formula & space group & case & functional & result \\
\hline
Ag$_{2}$In$_{2}$SeS$_{3}$ & No. 5 & In 3d5/2 XPS peak & hybrid DFT (HSE06) & binding energy with respect to the top of the valence band 441.45 eV \\
SnGeO4 & P2/c & - & DFT (r2SCAN) & density 6.75 g/cc; E$_{coh}$ per atom 4.85 eV per atom \\
Ir3Si7 & Im-3m & (211) surface, ending in 4 Si over 2 Si, from the bulk band edges & DFT (r2SCAN) & E$_{vac}$ − E$_{CBM}$ 4.50 eV \\
interface of In$_{0.0625}$Al$_{0.0625}$Ga$_{0.875}$N with In$_{0.1875}$Al$_{0.4375}$Ga$_{0.375}$N on a (0001) Mg$_{0.0625}$Zn$_{0.9375}$O substrate & - & - & HSE06+SOC & barrier height for electrons going from the first layer to the second layer 0.119 eV; computed energy gap of the first layer 2.992 eV; computed energy gap of the second layer 3.208 eV \\
Rb$_{3}$TeO$_{4}$F & No. 215 & - & DFT (r2SCAN) & electron density-of-states effective mass 0.73 m_0; electron effective density of states (Nc) at 300 K 1.6e+19 per cm³; energy separation to the next conduction band 3.38 eV; effective hole mass 5.8 m_0; valence-band density-of-states effective mass 26 m_0; 300 K effective density of valence-band states N$_{V}$ 3.3e+21 per cm³ \\
NiTe (nickel(II) telluride) & - & 2D slab & rVV10 & computed VBM–CBM gap 0.00 eV \\
AgCa$_{2}$GaSe$_{4}$ & No. 121 & - & DFT (r2SCAN) & computed min. direct gap 2.047 eV \\
LaAuZnIn & No. 216 & - & DFT (r2SCAN) & K$_{0}$ 75 GPa \\